DFT-PBE run on double perovskite La2MgO6Zr finished: cell volume V (20 atoms) = 270.6 Å³, volume per atom = 13.53 Å³
MACE-MPA-0 (machine-learned potential) run on monoclinic Ga3InPSb3 (space group Cm) finished: cell volume V = 378.3 Å³, number of formula units Z = 2
DFT (r2SCAN) run on monoclinic Ag7Zn3 (space group C2/m) finished: cell volume V = 326.0 Å³, number of atoms in the cell = 20, volume per atom = 16.30 Å³
DFT-PBE run on B2 RuTa finished: cell volume V (2 atoms) = 31.76 Å³, volume per atom = 15.88 Å³
r2SCAN+rVV10 run on orthorhombic CdMgSSe (space group Pmm2) finished: cell volume V = 101.6 Å³, number of formula units Z = 1, volume per atom = 25.40 Å³
PET-OMat-S (machine-learned potential) run on monoclinic Ge3Sn (space group C2/m) finished: cell volume V = 430.6 Å³, number of atoms in the cell = 16, volume per atom = 26.91 Å³
hybrid DFT (HSE06) run on BeZnGe2As4 (space group I-4) finished: cell volume V (16 atoms) = 339.3 Å³
DFT (r2SCAN) run on face-centered cubic Au finished: cell volume V (4 atoms) = 71.25 Å³, volume per atom = 17.81 Å³
DFT (r2SCAN) run on rhombohedral C2Na2O6Sr (space group R-3) finished: cell volume V (hexagonal axes, Z = 3) = 424.1 Å³
r2SCAN+U run on orthorhombic Al2O5V (space group Cmcm) finished: cell volume V (32 atoms) = 321.3 Å³
DFT-PBE run on rock-salt NTi finished: cell volume V = 76.68 Å³, number of atoms in the cell = 8, volume per atom = 9.585 Å³
r2SCAN+rVV10 run on rhombohedral K4Se8U3Zr (space group R-3m) finished: cell volume V (hexagonal axes, Z = 3) = 1382 Å³, volume per atom = 28.79 Å³